DFT results

r²SCAN run on Ir3RhLa2Sb4 in No. 115 finished: energy above the hull (EAH) = 6 meV atom⁻¹, crystal binding energy relative to isolated atoms = 5.30 eV/atom, density of states at the Fermi level = 0.56 per eV per atom, bare Sommerfeld coefficient = 13.2 mJ/(mol K²), ρ = 10.94 g/cm³, ΔEf with SOC = -0.803 eV/atom
PBEsol+DMFT run on Ru2CaBaO6 in No. 31, under 5 GPa finished: Sommerfeld coefficient = 62.59 mJ/(mol K²)
r²SCAN run on GaNi4Sc in No. 65 finished: energy above the hull (EAH) = 0.0 meV atom⁻¹, crystal binding energy relative to isolated atoms = 4.68 eV/atom, density of states at the Fermi level = 0.54 per eV per atom, bare Sommerfeld coefficient = 7.62 mJ/(mol K²), ρ = 7.44 g/cm³
PBEsol+DMFT run on InCuCoSb in No. 10, uniaxially strained by +1.6% along [010] finished: Sommerfeld coefficient = 6.292 mJ/(mol K²)
r²SCAN run on Be2MgN2 in No. 164 finished: CV,m at 50 K = 1.0 J/(mol K), CV,m at 100 K = 10.0 J/(mol K), CV,m at 200 K = 43.0 J/(mol K), CV,m at 298 K = 71.0 J/(mol K), CV,m at 600 K = 106.0 J/(mol K), CV,m at 1000 K = 117.5 J/(mol K)
PBEsol+DMFT run on MgTi2O4 in Cmcm finished: Sommerfeld coefficient = 9.170 mJ/(mol K²)
r²SCAN run on V2MoB6 in P6/mmm finished: energy above the hull (EAH) = 64 meV atom⁻¹, crystal binding energy relative to isolated atoms = 6.39 eV/atom, density of states at the Fermi level = 0.36 per eV per atom, bare Sommerfeld coefficient = 7.65 mJ/(mol K²), ρ = 5.98 g/cm³
r²SCAN run on Sr3YAg4 in P4/mmm finished: energy above the hull (EAH) = 56 meV atom⁻¹, crystal binding energy relative to isolated atoms = 2.87 eV/atom, density of states at the Fermi level = 0.84 per eV per atom, bare Sommerfeld coefficient = 15.76 mJ/(mol K²), ρ = 5.80 g/cm³
r²SCAN run on ScRh4Sn3 in I4/mmm finished: energy above the hull (EAH) = 97 meV atom⁻¹, crystal binding energy relative to isolated atoms = 5.06 eV/atom, density of states at the Fermi level = 0.52 per eV per atom, bare Sommerfeld coefficient = 9.84 mJ/(mol K²), ρ = 10.13 g/cm³, ΔEf with SOC = -0.613 eV/atom
r²SCAN run on D022 Al3Ta in No. 139 finished: energy above the hull (EAH) = 0.0 meV atom⁻¹, crystal binding energy relative to isolated atoms = 5.05 eV/atom, density of states at the Fermi level = 0.16 per eV per atom, bare Sommerfeld coefficient = 1.48 mJ/(mol K²), ρ = 6.95 g/cm³, ΔEf with SOC = -0.365 eV/atom [measured: cohesive energy 4.79 eV per atom (DO22, derived from heat of formation), density 7.02 g/cm³ (given as specific gravity), formation enthalpy -95.3 kJ/mol, or -0.247 eV/atom (298 K, Knudsen effusion mass spectrometry)]
PBEsol+DMFT run on NbTiZrN3 in No. 15, (010) slab, slab thickness = 4.7 Å finished: Sommerfeld coefficient = 8.436 mJ/(mol K²)
r2SCAN+rVV10 run on ordered AuSe0.5S0.5 in No. 8 finished: CV,m at 50 K = 19.8 J/(mol K), CV,m at 100 K = 32.0 J/(mol K), CV,m at 200 K = 43.2 J/(mol K), CV,m at 298 K = 46.6 J/(mol K), CV,m at 600 K = 49.0 J/(mol K), CV,m at 1000 K = 49.6 J/(mol K)
r2SCAN+rVV10 run on CdHg2MgS4 in No. 121 finished: CV,m at 50 K = 70.4 J/(mol K), CV,m at 100 K = 117.6 J/(mol K), CV,m at 200 K = 167.2 J/(mol K), CV,m at 298 K = 183.2 J/(mol K), CV,m at 600 K = 195.2 J/(mol K), CV,m at 1000 K = 197.6 J/(mol K)
r²SCAN run on Ga4AuAg3Ba2 in No. 115 finished: energy above the hull (EAH) = 67 meV atom⁻¹, crystal binding energy relative to isolated atoms = 3.12 eV/atom, density of states at the Fermi level = 0.57 per eV per atom, bare Sommerfeld coefficient = 13.5 mJ/(mol K²), ρ = 7.63 g/cm³, ΔEf with SOC = -0.376 eV/atom
r²SCAN run on Föppl-structure Li2O2 finished: CV,m at 50 K = 3.2 J/(mol K), CV,m at 100 K = 20.4 J/(mol K), CV,m at 200 K = 54.4 J/(mol K), CV,m at 298 K = 72.8 J/(mol K), CV,m at 600 K = 91.2 J/(mol K), CV,m at 1000 K = 96.4 J/(mol K) [measured: heat capacity 70.6 J/(mol K) (298 K)]
r²SCAN run on W2Nb3Ta2 in No. 12 finished: energy above the hull (EAH) = 24 meV atom⁻¹, crystal binding energy relative to isolated atoms = 7.34 eV/atom, density of states at the Fermi level = 1.00 per eV per atom, bare Sommerfeld coefficient = 16.52 mJ/(mol K²), ρ = 13.81 g/cm³, ΔEf with SOC = -0.031 eV/atom
r²SCAN run on wurtzite-derived Mg2PN3 finished: CV,m at 50 K = 4.8 J/(mol K), CV,m at 100 K = 24.6 J/(mol K), CV,m at 200 K = 66.6 J/(mol K), CV,m at 298 K = 94.2 J/(mol K), CV,m at 600 K = 129.6 J/(mol K), CV,m at 1000 K = 141.6 J/(mol K)
r²SCAN run on Y4N2Te2S in No. 12 finished: S_vib at 50 K = 30.6 J/(mol K), S_vib at 100 K = 93.6 J/(mol K), S_vib at 200 K = 199.8 J/(mol K), S_vib at 298 K = 275.4 J/(mol K), S_vib at 600 K = 421.2 J/(mol K), S_vib at 1000 K = 533.7 J/(mol K)
r²SCAN run on Pt5Sr2Ge4 in No. 69 finished: energy above the hull (EAH) = 81 meV atom⁻¹, crystal binding energy relative to isolated atoms = 5.05 eV/atom, density of states at the Fermi level = 0.46 per eV per atom, bare Sommerfeld coefficient = 11.9 mJ/(mol K²), ρ = 10.83 g/cm³, ΔEf with SOC = -0.709 eV/atom
PBEsol run on CaScSe2 in P4/mmm finished: absolute entropy at 298.15 K = 135.80 J/(mol K)
PBEsol+DMFT run on Ti2FeSi2 in No. 127 finished: Sommerfeld coefficient = 18.200 mJ/(mol K²)
r²SCAN run on MnMgLa2C in No. 123 finished: energy above the hull (EAH) = 45 meV atom⁻¹, crystal binding energy relative to isolated atoms = 4.23 eV/atom, density of states at the Fermi level = 0.50 per eV per atom, bare Sommerfeld coefficient = 5.85 mJ/(mol K²), ρ = 5.17 g/cm³
PBEsol+DMFT run on FeCaPN in No. 129, (100) slab, slab thickness = 3.6 Å finished: Sommerfeld coefficient = 38.496 mJ/(mol K²)
r²SCAN run on Al4RhEuSi2 in No. 123 finished: energy above the hull (EAH) = 0.0 meV atom⁻¹, crystal binding energy relative to isolated atoms = 4.55 eV/atom, density of states at the Fermi level = 0.28 per eV per atom, bare Sommerfeld coefficient = 5.20 mJ/(mol K²), ρ = 4.86 g/cm³